Zn$_{3}$In$_{2}$S$_{6}$ (space group P3m1, trigonal) by r2SCAN+rVV10 shifted to the HSE06 gap -> refractive index at 589 nm (across c) 2.71, refractive index at 589 nm (along c) 2.62